crystal; symmetry; theory; magnitude of the Am spin magnetic moment with spin-orbit coupling, excluding 4f moments [Bohr magnetons]; total spin moment without the 4f contribution (with SOC) [μB per formula unit]
Pr3Al4AmO12; C2; r2SCAN; 5.32; 5.83